DFT results

Crystal & Symmetry & System & Method & Theoretical smallest direct gap [eV] \\
\hline
CuAlO2 & Pna21 & - & PBEsol & 0.630 \\
Sb2S2Te & - & two-dimensional structure & LDA & 1.167 \\
TaMg2N3 & Cmc21, #36 & - & r²SCAN & 3.556 \\
In4AsPSb2 & I-4 & +2.25% shear strain between [001] and [110] & HSE12s & 0.482 \\